DFT results

Task: estimate the r2SCAN, with independent particles result for CrFeN$_4$W$_2$ (P2$_1$/m, No. 11) (gap: HSE06, wavelength: 248, period: 100, width: 30, height: 150).
Answer: film n at 248 nm 2.83 and optical constant k of the film at 248 nm 1.76

Q: What does Boltzmann equation in the hybrid HSE06 give for Ba$_3$O$_7$Sr$_4$ (Immm, No. 71)?
A: The mean relative phonon linewidth at 300 K (BTE, HSE06) is 8.04 %.

Task: estimate the r2SCAN+rVV10 result for BeHg$_2$Te$_3$ (Cmc2$_1$, No. 36).
Answer: energy offset between the first and second valence bands 0.01 eV

Task: estimate the r²SCAN result for Ba$_7$F$_2$H$_{12}$ (P$\bar{6}$, No. 174).
Answer: E$_{hull}$ 55 meV per atom, cohesive energy (E$_{coh}$) 3.19 eV/atom and D$_{calc}$ 4.39 g/cm3

Q: What does PET-OMat-S (machine-learned potential) give for Co$_2$Fe$_2$Mn$_3$ (Cm, No. 8)?
A: The lowest zone-center optical phonon frequency (negative if imaginary) is 102.6 cm-1.

Q: What does r²SCAN give for Ca$_5$GaSi$_2$ (I4/mcm, No. 140)?
A: The relative change in magnetic moment per unit volumetric strain, (dM/M)/(dV/V) is 0.47 and the bulk modulus of elasticity is 38.3 GPa.

Q: What does r²SCAN give for Nb$_3$O$_{24}$Sc$_{11}$ (P1, No. 1)?
A: The C$_{45}$ is 9.7 GPa, the C$_{46}$ is 9.8 GPa and the C$_{56}$ is 16.2 GPa.

Q: What does r²SCAN give for IrRhV (Cmcm, No. 63)?
A: The V 3d partial density of states at the Fermi level per eV per V atom is 1.02, the Rh 4d partial density of states at the Fermi level per eV per Rh atom is 0.45 and the Ir 5d partial density of states at the Fermi level per eV per Ir atom is 0.47.